Computed values

Ru4Zn3 (space group I4/mmm) by r²SCAN => real dielectric function ε1(633 nm) 12, imaginary part of the relative permittivity at 633 nm 41
K2Ag (space group P6/mmm) by r²SCAN => real dielectric function ε1(633 nm) -5.2, imaginary part of the relative permittivity at 633 nm 10
Mn2FeSi (space group I4/mmm) by r²SCAN => real dielectric function ε1(633 nm) 7.5, imaginary part of the relative permittivity at 633 nm 21
Ta4VMo5 (space group P4/mmm) by r²SCAN => real dielectric function ε1(633 nm) -2.0, imaginary part of the relative permittivity at 633 nm 18
Sc4SnSe3 (space group I4/mmm) by r²SCAN => real dielectric function ε1(633 nm) 5.1, imaginary part of the relative permittivity at 633 nm 11
AuZnGa2 (space group P21/m) by r²SCAN => real dielectric function ε1(633 nm) -13, imaginary part of the relative permittivity at 633 nm 38
Y2Ag4Al3 (space group Fmmm) by r²SCAN => real dielectric function ε1(633 nm) -0.86, imaginary part of the relative permittivity at 633 nm 20
TaAl7 (space group Fm-3m) by r²SCAN => real dielectric function ε1(633 nm) -20, imaginary part of the relative permittivity at 633 nm 21
BaAg2Au3 (space group Cmcm) by r²SCAN => real dielectric function ε1(633 nm) -7.0, imaginary part of the relative permittivity at 633 nm 18
Ti2Fe3Sn (space group P63/mmc) by r²SCAN => real dielectric function ε1(633 nm) -2.6, imaginary part of the relative permittivity at 633 nm 23
Li4SrIn8 (space group I4/mmm) by r²SCAN => real dielectric function ε1(633 nm) -15, imaginary part of the relative permittivity at 633 nm 22
LaPdGe (space group I41md) by r²SCAN => real dielectric function ε1(633 nm) -3.4, imaginary part of the relative permittivity at 633 nm 9.5